Calculated properties

Zr₃RuZn₂ in P3̄m1 / DFT-PBEsol / cell volume V 105.3 Å³ / number of formula units Z 1
WSb₂Se₅ in P1 / r²SCAN+rVV10 / unit cell volume 2181 Å³ / number of atoms in the cell 80
CsBiFeCl6 in C2 / r²SCAN+U+rVV10 / unit-cell volume 606.6 Å³ / number of atoms in the cell 18
BaMgAu₂ in R3̄m / DFT-r2SCAN / volume of the unit cell (hexagonal axes) 323.6 Å³ / number of atoms in the cell 12 / volume per atom 26.96 Å³
LiCuMn₃Se₄ in P4̄2m / DFT-r2SCAN / unit cell volume 200.2 Å³ / number of atoms in the cell 9
TaF₄ in I4/mmm / HSE06+D3(BJ) / conventional cell volume 133.7 Å³ / number of atoms in the cell 10 / volume per atom 13.37 Å³
CdZnV₂O₇ in C2 / PET-OMat-S (machine-learned potential) / unit cell volume 302.5 Å³ / number of atoms in the cell 22
GaAl₃SbPAs₂ in Amm2 / AM05 / unit cell volume 383.3 Å³ / number of formula units Z 2
Li₈Ag in I4/mmm / DFT-PBEsol / unit cell volume 326.0 Å³ / number of formula units Z 2
PdV2O6 in P-1 / DFT-r2SCAN / volume of the conventional unit cell (Z = 1) 103.2 Å³
KLiSi2O5 in P21 / DFT-PBE / cell volume (Z = 2) 247.1 Å³
CaNi₄Sn₆ in I4̄2m / MACE-MPA-0 (machine-learned potential) / volume of the conventional unit cell (Z = 2) 439.2 Å³
CdMg₃O₄ in P4̄m2 / MACE-MPA-0 (machine-learned potential) / unit cell volume 106.1 Å³ / number of formula units Z 1
RbAuO₂ in Cmcm / DFT-r2SCAN / unit cell volume 346.6 Å³ / number of atoms in the cell 16 / volume per atom 21.66 Å³
VNi₃Pd₁₂ in P4/mmm / DFT-r2SCAN / volume of the conventional unit cell 226.4 Å³ / number of atoms in the cell 16
elpasolite Cs₂NaScBr₆ / DFT-r2SCAN / conventional cell volume (40 atoms) 1369 Å³ / volume per atom 34.22 Å³
Mg₂Co₅PtB₂ in P4/mbm / DFT-r2SCAN / unit-cell volume 224.8 Å³ / number of formula units Z 2
tetragonal BaFe2As2 in I4/mmm / MACE-MPA-0 (machine-learned potential) / unit cell volume 195.7 Å³ / number of atoms in the cell 10
Si3GeSn2 in P3m1 / PET-OMAD-S (machine-learned potential) / cell volume (6 atoms) 147.6 Å³
BiCuTiO₄ in Pc / r²SCAN+rVV10 / cell volume 725.2 Å³ / number of formula units Z 8
Zr₃Ti₃Ge₂Si in P6̄2m / DFT-PBEsol / unit-cell volume (9 atoms) 157.4 Å³
BeZn₃Te₄ in P4̄3m / DFT-HSE06 / volume of the unit cell (8 atoms) 217.6 Å³
RaAlInBr₆ in R3 / rVV10 / volume of the unit cell (hexagonal axes, 27 atoms) 1009 Å³ / volume per atom 37.38 Å³
SnGe in Cm / DFT-r2SCAN / cell volume V 219.8 Å³ / number of formula units Z 4